NaBr·2H2O [P21/c], electrons in the conduction band | r2SCAN+SOC | thermoelectric power (TEP) at 300 K with doping of 1e+18 per cubic centimetre -385 uV/K | thermoelectric power (TEP) at 300 K with doping of 1e+19 per cubic centimetre -196 uV/K | thermoelectric power (TEP) at 300 K with doping of 1e+20 per cubic centimetre -60 uV/K
Ca4Sb2Te [I-42d], at 300 K | r2SCAN+rVV10 | frequency at 50% cumulative lattice thermal conductivity 43 1/cm | frequency at 90% cumulative lattice thermal conductivity 99 1/cm